DFT results

C8H12N6O7 [No. 4] | r²SCAN+rVV10 | electron effective mass along the b axis 4.7 mₑ
Na3Pm2HoSe6 [No. 12] | r²SCAN+rVV10 | effective electron mass in the a direction 0.44 mₑ | electron effective mass along the b axis 0.45 mₑ | electron effective mass perpendicular to the ab plane 0.64 mₑ
Ba6As2SeS [No. 14] | r²SCAN+rVV10 | electron mass 15° off the c-axis 2.8 mₑ | m_e* at 15° from the (100) plane normal 6.8 mₑ | electron effective mass along the b axis 7.1 mₑ
C7H7BBr2O4 [No. 2] | r²SCAN+rVV10 | m_e* at 8° from [10−1] 1.1 mₑ | electron effective mass m_e* at 21° from a 11 mₑ | effective electron mass at 5° to the b* axis 25 mₑ
KTlS3 [No. 36] | r²SCAN+rVV10 | effective electron mass in the a direction 0.23 mₑ | effective electron mass in the c direction 0.54 mₑ | electron effective mass along the b axis 0.81 mₑ
CaCr2O4 [No. 63] | r²SCAN+U | effective electron mass in the a direction 1.7 mₑ | electron effective mass along the b axis 13 mₑ | effective electron mass in the c direction 16 mₑ
C15H11IO2S [No. 2] | r²SCAN+rVV10 | m_e* at 14° from the (100) plane normal 3.2 mₑ | m_e* at 18° from [011] 4.7 mₑ | electron effective mass at 20° from the b axis 13 mₑ
C18H16Cl2 [No. 2] | r²SCAN+rVV10 | electron effective mass m_e* at 8° from a 2.1 mₑ | m_e* at 9° from [01−1] 5.2 mₑ | m_e* at 12° from [011] 19 mₑ